PBE gives Ni2FeCo [P4mm] a cell volume of 44.43 Å³ and a number of atoms in the cell of 4. PET-MAD-S 1.6 (machine-learned potential) predicts that NaCsCl2 [Cmcm] has a unit-cell volume of 491.4 Å³ and a number of atoms in the cell of 16. PET-OMat-S (machine-learned potential) predicts that Ti2CaSrN4 [P4mm] has a unit cell volume of 113.7 Å³ and a number of formula units Z of 1. r2SCAN+U gives MnBF5 [Cmc21] a conventional cell volume of 415.5 Å³ and a number of atoms in the cell of 28. PET-OMat-S (machine-learned potential) predicts that Sn3In3Pd4 [P2/m] has a cell volume (Z = 1) of 212.2 Å³ and a volume per atom of 21.22 Å³. PBE predicts that Ag2K2SeTe [P4mm] has a unit cell volume of 176.4 Å³, a number of atoms in the cell of 6 and a volume per atom of 29.40 Å³. r2SCAN gives La2Au3Sn6 [Cmcm] a conventional cell volume of 1132 Å³, a number of formula units Z of 4 and a volume per atom of 25.73 Å³. r2SCAN predicts that CsK2CoO2 [I4/mmm] has a volume of the unit cell (Z = 2) of 269.6 Å³ and a volume per atom of 22.47 Å³. r2SCAN gives RhNaGeO4 [Imma] a unit cell volume of 315.3 Å³, a number of formula units Z of 4 and a volume per atom of 11.26 Å³. r2SCAN gives Li2ZrWN4 [I-4] a conventional cell volume (Z = 2) of 212.6 Å³. HSE06 gives CdNaCsS2 [I-4m2] a volume of the conventional unit cell of 285.3 Å³, a number of atoms in the cell of 10 and a volume per atom of 28.53 Å³. r2SCAN predicts that BiZr2Te [P-6m2] has a conventional cell volume (4 atoms) of 101.6 Å³. r2SCAN gives ZnCuY2 [Fm-3m] a unit cell volume (Z = 4) of 347.7 Å³. MACE-MPA-0 (machine-learned potential) predicts that RuCuAl2 [Fm-3m] has a unit-cell volume of 209.0 Å³ and a number of formula units Z of 4. r2SCAN+rVV10 predicts that RuLaSb2 [P4/nmm] has a unit-cell volume of 200.2 Å³ and a number of formula units Z of 2. r2SCAN+rVV10 gives MnCrN2 [I-42d] a conventional cell volume (16 atoms) of 174.6 Å³.